Calculations on GaAlSb2 (space group P-4m2) with r²SCAN yield a mean static permittivity of 13.6, a mean polar phonon of 33 meV and a mean phonon of 22 meV.